Calculated properties

When TiTeSe4 (space group Imma) is calculated with r2SCAN with spin–orbit coupling (remark: The undoped crystal's own electrons and holes change the coefficient by 10 μV/K or more up to 10¹⁸ per cm³ at 300 K, up to 10¹⁹ at 600 K and up to 10²⁰ at 900 K, and the second set's often at heavier doping and lower temperature too. Those values hang on the gap, and on giving electrons and holes the same relaxation time. r2SCAN usually makes a gap too narrow. HSE06 gives these bands a gap of 0.45 eV), the S_undoped(300 K) is 142 μV/K, the S_undoped(600 K) is 90 μV/K and the S_undoped(900 K) is 96 μV/K.

When hexagonal GaCdSm (space group P-62m, no. 189) is calculated with HSE06, the S_undoped(300 K) is -14 μV/K, the S_undoped(600 K) is -23 μV/K and the S_undoped(900 K) is -24 μV/K.

We ran r2SCAN with spin–orbit coupling on tetragonal copper selenophosphate (space group I-42m, no. 121) (remark: The undoped crystal's own electrons and holes change the coefficient by 10 μV/K or more up to 10¹⁸ per cm³ at 300 K, up to 10¹⁹ at 600 K and up to 10²⁰ at 900 K, and the second set's often at heavier doping and lower temperature too. Those values, of which some even have their sign reversed, hang on the gap, and on giving electrons and holes the same relaxation time. r2SCAN usually makes a gap too narrow. HSE06 gives these bands a gap of 0.89 eV) and found that its undoped thermopower at 300 K with ∇T along a is -174 μV/K, its undoped thermopower at 600 K with ∇T along a is -70 μV/K, its undoped thermopower at 900 K with ∇T along a is -37 μV/K, its Seebeck tensor component Scc at 300 K without doping is -60 μV/K, its Seebeck tensor component Scc at 600 K without doping is 37 μV/K and its Seebeck tensor component Scc at 900 K without doping is 84 μV/K.

When cubic PtAsP (space group P213, no. 198) is calculated with HSE06 with spin–orbit coupling, the S_undoped(600 K) is 124 μV/K and the S_undoped(900 K) is 199 μV/K.